First-principles data

DFT (r2SCAN) predicts that Ca₂LaSi₄Zn₄ in No. 71 has a bulk modulus of 74 GPa.
DFT (r2SCAN) gives O₆PuSrY in No. 163 a formation energy of -3.0 eV per atom.
DFT (r2SCAN) predicts that olivine-type LiMgO₄P has a nearest neighbours (P–O) of 1.52 Å, a nearest neighbours (Mg–O) of 2.04 Å and a nearest neighbours (Li–O) of 2.09 Å.
r2SCAN+rVV10 gives AgK₃Te₄ in No. 71 a volume of 39 Å³ per atom.
DFT (r2SCAN) predicts that Mg2TeS in I-42d has a refractive indices for light polarised (across c) of 2.124 and a refractive indices for light polarised (along c) of 2.130.
DFT (r2SCAN) gives CHf₃N₂ in No. 164 a mean Bader basin volume (Hf) of 11.1 Å³, a mean Bader basin volume (C) of 13.4 Å³ and a mean Bader basin volume (N) of 12.4 Å³.
PBEsol+DMFT at 600 K with a fixed double counting, paramagnetic gives Co₂InTi in No. 51 a paramagnet's gap by DMFT of 0.0 eV, a mass enhancement by DMFT of 1.74, an electronic heat capacity coefficient γ by DMFT, per formula unit of 27.6 mJ/(mol K²), a largest instantaneous local moment along one axis by DMFT of 1.65 μB and a paramagnet's largest lasting local moment along one axis by DMFT of 0.63 μB.
hybrid DFT (HSE06) predicts that a vanadium-for-Hf substitution in HfN₂Sc in No. 123 (1-in-8 replacement) has a density of states within about 0.4 eV of the Fermi level of 0.139 states/eV per atom, a spin polarisation near the Fermi level of -7.26 %, a net spin moment of the cell of 2.714 μB and a largest spin moment on one atom of 2.146 μB.